Calculated properties

Crystal & Space group & System & Theory & Result \\
\hline
monoclinic Pd-Au-Al compound PdAu$_6$Al$_2$ & C2/m & - & DFT (r2SCAN) & DOS at E$_F$ with SOC 0.31 per eV per atom \\
monoclinic TiSeS & P2$_1$/m & - & r2SCAN+rVV10 & heat of formation -1.4 eV atom⁻¹ \\
m-zirconia & - & neutral oxygen monovacancy ($\mathrm{V_{O}}$), 4e site (0.05, 0.74, 0.52), under O-rich conditions & DFT (r2SCAN) & unrelaxed formation energy E$_f$ 6.58 eV; ΔM$_{tot}$ 0.0 μ_B \\
orthorhombic Ti-Ru compound Ti$_3$Ru & Immm & (0 1 2) facet & DFT (r2SCAN) & vacuum work function 3.6 eV \\
orthorhombic Pd-Cu compound Pd$_5$Cu & Cmmm & - & DFT (r2SCAN) & nearest-neighbour bond length d(Pd–Cu) 2.70 Å; shortest Pd–Pd bond length 2.70 Å \\
monoclinic PtSi$_2$O$_4$ & P2$_1$/c & - & r2SCAN+rVV10 & d$_{min}$(O–first shell) 1.755 Å; longest O–X distance (X = first-shell neighbor) 2.193 Å \\
trigonal ZnPtTeO$_6$ & P$\bar{3}$1c & - & DFT (r2SCAN) & frequency of the strongest IR mode 532 cm-1; IR intensity of the most intense mode 3046 km/mol; combined IR intensity of all vibrational modes 4957 km/mol; highest polar longitudinal optical phonon frequency 688 cm-1 \\
tetragonal Ba-Mg-Al compound Ba$_4$Mg$_3$Al & P4/mmm & - & DFT (r2SCAN) & ε$_2$ at 3 eV excluding the intraband (Drude) term 6.7; ε$_2$ at 5 eV excluding the intraband (Drude) term 2.3 \\
BaSc2F8 & C2 & - & DFT (r2SCAN) & electron effective mass along b 5.6 m_0; effective electron mass in the c direction 12 m_0 \\
tetragonal manganese cobalt indium carbide (Mn$_2$CoInC) & P4/mmm & - & DFT (r2SCAN) & ε$_2$ at 0.5 eV excluding the intraband (Drude) term 46; ε$_2$ at 0.75 eV excluding the intraband (Drude) term 35; ε$_2$ at 1 eV excluding the intraband (Drude) term 28; ε$_2$ at 1.25 eV excluding the intraband (Drude) term 20; ε$_2$ at 1.5 eV excluding the intraband (Drude) term 18; ε$_2$ at 2 eV excluding the intraband (Drude) term 12 \\
tetragonal yttrium rhodium germanide (YRh$_2$Ge$_2$) & I4/mmm & - & DFT (r2SCAN) & F$_{vib}$(50 K) 31 meV/atom; F$_{vib}$(100 K) 28 meV/atom; F$_{vib}$(200 K) 10 meV/atom; F$_{vib}$(298 K) -19 meV/atom; F$_{vib}$(600 K) -151 meV/atom; F$_{vib}$(1000 K) -385 meV/atom \\
rhombohedral NaTl(BH$_4$)$_2$ & R$\bar{3}$m & - & r2SCAN shifted to the HSE06 gap + spin-orbit coupling & E$_{onset}$ (direct absorption, α = 1/μm) 5.23 eV; calculated absorption onset relative to the band gap 0.51 eV; E$_{onset}$ (direct absorption, α = 10/μm) 5.41 eV; direct optical absorption coefficient α at λ = 589 nm 0.00 per μm; ideal PCE at 0.5 μm absorber thickness (direct transitions only) 0.0 % \\